compound & symmetry & case & functional & remark & highest optical phonon frequency at Γ [cm-1] \\
\hline
MgHg2Zn2Te5 & I-4m2 & - & PBEsol & without LO-TO splitting & 278 \\
cubic MgPt$_6$Ag & Fm$\bar{3}$m, No. 225 & - & SG4 & without LO-TO splitting & 281 \\
orthorhombic Mg$_2$IrRhZn$_4$ & Amm2, No. 38 & - & PBEsol & without LO-TO splitting & 274 \\
ScZrN & P-6m2 & +0.75% biaxial strain in the (11-20) plane & HSE06 & without LO-TO splitting & 558 \\
cubic LaHg$_2$Tl & Fm$\bar{3}$m, No. 225 & - & PBEsol & without LO-TO splitting & 108 \\
orthorhombic PbSr$_2$RhO$_5$ & Immm, No. 71 & - & PET-MAD-S 1.6 (machine-learned potential) & without LO-TO splitting & 658 \\
triclinic C$_{18}$H$_8$B$_2$N$_4$O$_4$ & P$\bar{1}$, No. 2 & under 2 GPa pressure & CHGNet 0.3.0+D3(BJ) (machine-learned potential) & without LO-TO splitting & 3214 \\
scheelite LuNbO$_4$ & I4$_1$/a, No. 88 & - & r2SCAN & without LO-TO splitting & 799 \\
Te2SO7 & Pmn21 & - & r²SCAN+rVV10 & without LO-TO splitting & 1208 \\
trigonal ordered In$_{1.5}$Al$_{1.5}$NSb$_2$ & P3m1, No. 156 & - & PET-MAD-S 1.6 (machine-learned potential) & without LO-TO splitting & 690 \\
rhombohedral NaAg$_2$GaCl$_6$ & R3, No. 146 & - & r2SCAN & without LO-TO splitting & 286 \\
monoclinic CdN$_6$ & C2, No. 5 & uniaxial [100] strain of +2.4%, laterally clamped & r2SCAN & without LO-TO splitting & 2182 \\